Computed values

Ba2BiRuO6 (Fm-3m) by r2SCAN (remark: has imaginary modes) → phonon ω_min (imaginary modes negative) -87 cm^-1, highest lattice vibrational frequency 709 cm^-1
ordered Sr0.5Ca2.5Sb2 (#12) by r2SCAN+rVV10 (remark: has imaginary modes) → phonon ω_min (imaginary modes negative) -41 cm^-1, highest lattice vibrational frequency 233 cm^-1, frequency of the highest longitudinal optical (LO) mode at the Γ point 233 cm^-1